{"formula": "Sc2CoIn8", "sg": "P4/mmm", "xc": "r²SCAN", "absorption of a small sphere in water (400 to 700 nm) [μm²/μm³]": 12, "absorption of a small sphere in water (700 to 1350 nm) [μm²/μm³]": 3.6}
{"formula": "Zn2SiO4-III", "sg": "Pnma", "case": "F on O's site, site 8d at 0.16 0.55 0.8, in the growth that favours it most", "xc": "r2SCAN with HSE06 band edges", "remark": "further charges may be stable", "formation energy with Fermi level at valence band top (charge +1) [eV]": -2.38, "formation energy with Fermi level at valence band top (charge -1) [eV]": 6.61}
{"formula": "orthorhombic PbTa₅", "sg": "No. 65", "xc": "PET-MAD-S 1.6 (machine-learned potential)", "formation energy [eV/atom]": 0.14}
{"formula": "orthorhombic ordered Mg₀.₅Cd₀.₅S₀.₅Se₀.₅", "sg": "No. 31", "case": "(100) surface, 8.3-Å-thick slab", "xc": "MGGAC", "surface electron affinity [eV]": 3.38}
{"formula": "hexagonal Fe₃V₂Si", "sg": "No. 194", "xc": "r²SCAN", "elastic constant (C11) [GPa]": 362, "elastic constant (C12) [GPa]": 82.4, "elastic constant (C13) [GPa]": 50.3, "elastic constant (C33) [GPa]": 322, "elastic constant (C44) [GPa]": 77.8}
{"formula": "rhombohedral HgRaO₂", "sg": "No. 166", "xc": "r2SCAN+rVV10", "field gradient Vzz (Ra) [×10²¹ V/m²]": 23.2, "field gradient's asymmetry (Ra)": 0.00, "field gradient Vzz (O) [×10²¹ V/m²]": 13.5, "field gradient's asymmetry (O)": 0.00, "quadrupole coupling size (O) [MHz]": 8.35, "highest NQR line (O) [MHz]": 2.51}
{"formula": "rhombohedral V₂Ba₃Se₈", "sg": "No. 166", "xc": "r2SCAN+rVV10 shifted to the HSE06 gap", "theoretical onset above band gap [eV]": 0.24, "onset of direct absorption at 10 per μm [eV]": 1.89, "direct absorption at 589 nm [per μm]": 14, "efficiency of an ideal solar cell 0.5 μm thick by direct absorption [%]": 23.1}
{"formula": "AuSbSe", "sg": "Pca21", "xc": "r2SCAN+rVV10", "field gradient Vzz (Sb) [×10²¹ V/m²]": 26.9, "field gradient's asymmetry (Sb)": 0.47, "quadrupole coupling size (Sb) [MHz]": 353, "highest NQR line (Sb) [MHz]": 102, "field gradient Vzz (Se) [×10²¹ V/m²]": -15.6, "field gradient's asymmetry (Se)": 0.63}